DFT results

According to r²SCAN, Al1 Mn1 Ni1 Pd1 (space group I-4m2) has a states at the Fermi level per eV per atom of its element (Mn 3d) of 0.26, a states at the Fermi level per eV per atom of its element (Ni 3d) of 0.40, a states at the Fermi level per eV per atom of its element (Pd 4d) of 0.18 and a states at the Fermi level per eV per atom of its element (Al 3p) of 0.36. At the r²SCAN level, Al2 Pt1 Si1 Sr1 (space group I4mm) shows a resistivity at 300 K of 16.7 μΩ cm. At the GGA-PBEsol level, Pt1 Rh1 Y1 Zn1 (space group F-43m) shows a lowest optical phonon at the zone centre (negative if imaginary) of 113.4 cm⁻¹. At the HSE level, Fe6 Ge1 Sn1 (space group P4/mmm) shows a net moment of 2.19 μB per atom. According to PET-OMat-S (machine-learned potential), W1 Zr4 (space group I4/m) has a lowest optical phonon at the zone centre (negative if imaginary) of 68.69 cm⁻¹. At the r²SCAN level, Cu1 Lu2 Rb1 S3 Se1 (space group Cmcm) shows a quadrupole coupling size (Lu) of 335 MHz, a highest NQR line (Lu) of 71.3 MHz, a field gradient Vzz (Cu) of -2.31 ×10²¹ V/m², a field gradient's asymmetry (Cu) of 0.69, a quadrupole coupling size (Cu) of 12.3 MHz and a highest NQR line (Cu) of 6.61 MHz. According to r²SCAN, Hf3Ga2Sb (space group Pbcm) has a shear modulus of 72.2 GPa, a Young's modulus of 183 GPa, a Poisson ratio of 0.26, a density of 11.5 g/cm³, a hydrostatic bulk modulus of 129 GPa and a universal anisotropy index of 0.17. According to r²SCAN, Ag2 Ge1 Hg1 S3 Se1 (space group Cm) has an energy above hull of 14 meV/atom, a cohesive energy of 2.96 eV/atom, a density of 5.77 g/cm³ and a formation energy with spin-orbit coupling of -0.278 eV/atom. At the r2SCAN+U level, F6 Fe1 Rb1 Sb1 (space group P1) shows an energy above hull of 84 meV/atom, a density of 4.09 g/cm³ and a formation energy with spin-orbit coupling of -2.591 eV/atom. At the r²SCAN level, Fe1 Sr1 Y3 (space group Pm-3m) shows an absorption of a small sphere in water (400 to 700 nm) of 21 μm²/μm³ and an absorption of a small sphere in water (700 to 1350 nm) of 6.3 μm²/μm³. According to r²SCAN, CuWO₄ (cupric tungstate) (space group P-1) has a rms displacement at 298 K (O, a) of 0.100 Å, a rms displacement at 298 K (O, b) of 0.092 Å and a rms displacement at 298 K (O, c) of 0.088 Å. At the r²SCAN level, Bi1 Mg1 P1 Si1 (space group I2₁2₁2₁) shows a lowest optical phonon at the zone centre (negative if imaginary) of 69.50 cm⁻¹.